Simulation summary

We ran HSE06 with r²SCAN's spin-orbit shift on a ZrSeS/ZrSe$_{2}$ van der Waals heterostructure and found that its theoretical band gap E$_{g}$ of the bottom layer is 1.08 eV and its theoretical band gap E$_{g}$ of the top layer is 1.38 eV.
When a MoSeS/WTeS van der Waals heterostructure is calculated with HSE06 with r²SCAN's spin-orbit shift, the theoretical band gap E$_{g}$ of the bottom layer is 1.65 eV and the theoretical band gap E$_{g}$ of the top layer is 1.94 eV.
When a MgCl$_{2}$/WTeSe van der Waals heterostructure is calculated with HSE06 with r²SCAN's spin-orbit shift, the theoretical band gap E$_{g}$ of the bottom layer is 1.49 eV and the theoretical band gap E$_{g}$ of the top layer is 7.44 eV.
When WSeS on PtTeS is calculated with HSE06 with r²SCAN's spin-orbit shift, the theoretical band gap E$_{g}$ of the bottom layer is 1.23 eV and the theoretical band gap E$_{g}$ of the top layer is 1.90 eV.
We ran HSE06 with r²SCAN's spin-orbit shift on a MoSi$_{2}$N$_{4}$/Bi$_{2}$Se$_{3}$ van der Waals heterostructure and found that its theoretical band gap E$_{g}$ of the bottom layer is 0.915 eV and its theoretical band gap E$_{g}$ of the top layer is 2.40 eV.
We ran HSE06 with r²SCAN's spin-orbit shift on a PbFI/MoO$_{3}$ van der Waals heterostructure (remark: unreliable, as it has next to no gap) and found that its theoretical band gap E$_{g}$ of the bottom layer is 3.04 eV and its theoretical band gap E$_{g}$ of the top layer is 2.77 eV.
When a SrFI/GaSe van der Waals heterostructure is calculated with HSE06 with r²SCAN's spin-orbit shift, the theoretical band gap E$_{g}$ of the bottom layer is 2.98 eV and the theoretical band gap E$_{g}$ of the top layer is 5.42 eV.
We ran HSE06 with r²SCAN's spin-orbit shift on a WSTe/HfSe$_{2}$ van der Waals heterostructure (remark: unreliable, as it has next to no gap) and found that its theoretical band gap E$_{g}$ of the bottom layer is 1.132 eV and its theoretical band gap E$_{g}$ of the top layer is 1.649 eV.
We ran HSE06 with r²SCAN's spin-orbit shift on a HfNI/WTeS van der Waals heterostructure and found that its theoretical band gap E$_{g}$ of the bottom layer is 1.649 eV and its theoretical band gap E$_{g}$ of the top layer is 1.367 eV.
We ran HSE06 with r²SCAN's spin-orbit shift on a Mo$_{0.75}$W$_{0.25}$S$_{2}$/WSe$_{2}$ van der Waals heterostructure and found that its theoretical band gap E$_{g}$ of the bottom layer is 1.72 eV and its theoretical band gap E$_{g}$ of the top layer is 2.06 eV.
We ran HSE06 with r²SCAN's spin-orbit shift on an YOBr/MoSTe van der Waals heterostructure and found that its theoretical band gap E$_{g}$ of the bottom layer is 1.49 eV and its theoretical band gap E$_{g}$ of the top layer is 5.89 eV.
When GaSe on PtSeTe is calculated with HSE06 with r²SCAN's spin-orbit shift, the theoretical band gap E$_{g}$ of the bottom layer is 1.131 eV and the theoretical band gap E$_{g}$ of the top layer is 2.983 eV.
When a MgAl$_{2}$S$_{4}$/SnS$_{2}$ van der Waals heterostructure is calculated with HSE06 with r²SCAN's spin-orbit shift, the theoretical band gap E$_{g}$ of the bottom layer is 2.46 eV and the theoretical band gap E$_{g}$ of the top layer is 3.02 eV.
When phosphorene on PbI2 is calculated with HSE06 with r²SCAN's spin-orbit shift, the theoretical band gap E$_{g}$ of the bottom layer is 2.54 eV and the theoretical band gap E$_{g}$ of the top layer is 1.55 eV.
When a MoTeSe/MoTe$_{2}$ van der Waals heterostructure is calculated with HSE06 with r²SCAN's spin-orbit shift, the theoretical band gap E$_{g}$ of the bottom layer is 1.367 eV and the theoretical band gap E$_{g}$ of the top layer is 1.592 eV.
We ran HSE06 with r²SCAN's spin-orbit shift on a WS$_{2}$/ZnPS$_{3}$ van der Waals heterostructure and found that its theoretical band gap E$_{g}$ of the bottom layer is 3.430 eV and its theoretical band gap E$_{g}$ of the top layer is 2.044 eV.
We ran HSE06 with r²SCAN's spin-orbit shift on a SbI$_{3}$/HfS$_{2}$ van der Waals heterostructure and found that its theoretical band gap E$_{g}$ of the bottom layer is 2.01 eV and its theoretical band gap E$_{g}$ of the top layer is 2.42 eV.
We ran HSE06 with r²SCAN's spin-orbit shift on In2Se3-oct on InSe and found that its theoretical band gap E$_{g}$ of the bottom layer is 2.388 eV and its theoretical band gap E$_{g}$ of the top layer is 1.504 eV.
When Mo0.25W0.75S2 on SnS is calculated with HSE06 with r²SCAN's spin-orbit shift, the theoretical band gap E$_{g}$ of the bottom layer is 2.126 eV and the theoretical band gap E$_{g}$ of the top layer is 2.048 eV.
We ran HSE06 with r²SCAN's spin-orbit shift on a GaS/SnS$_{2}$ van der Waals heterostructure and found that its theoretical band gap E$_{g}$ of the bottom layer is 2.46 eV and its theoretical band gap E$_{g}$ of the top layer is 3.30 eV.